Crystal & Symmetry & Functional & Remark & Result \\
\hline
P2PaPd & I4/mmm, tetragonal & r²SCAN & - & Drude plasma frequency 2.68 eV; Fermi velocity vF (rms) 4.04 ×10⁵ m/s; resistivity–mean free path product (ρλ) 29.0 ×10⁻¹⁶ Ω m²; smallest intraband plasma frequency 0.92 eV; ωp,max 3.22 eV; best-axis ρλ 20.3 ×10⁻¹⁶ Ω m² \\
InNi6Sc12 & Im-3, cubic & r²SCAN & - & Fermi-level density of states 0.88 per eV per atom \\
CuFSSr & P4/nmm, tetragonal & r²SCAN & without LO-TO splitting & maximum zone-center phonon frequency (no LO-TO splitting) 328 cm-1 \\
C4H5N3O4S & P21/c & r²SCAN+rVV10 & - & electric field gradient Vzz at S 18.4 ×10²¹ V/m²; quadrupole asymmetry parameter for sulfur 0.69; magnitude of e²qQ/h at the S site 30.8 MHz; maximum sulfur nuclear quadrupole resonance (NQR) frequency 16.6 MHz \\